Calculated properties

Tl2PbO2 (R-3m) by DFT (r2SCAN) -> conventional cell volume (hexagonal axes) 323.9 Å³, number of atoms in the cell 15
orthorhombic MoPt3 (Pmmn) by HISS -> unit cell volume (Z = 2) 118.8 Å³, volume per atom 14.85 Å³
cubic GaSe (F-43m) by DFT (r2SCAN) -> unit cell volume 227.5 Å³, number of formula units Z 4
rhombohedral Sc2Cu3In2 (R-3m) by HSE12s -> cell volume V (hexagonal axes, 21 atoms) 395.4 Å³